compound; symmetry; method; result
monoclinic In2B2PAs3; Cm, monoclinic; PBEsol; unit cell volume (16 atoms) 308.8 Å³
monoclinic mercurous tungstate (Hg2WO4); C2/c, monoclinic; r²SCAN; cell volume (Z = 4) 458.9 Å³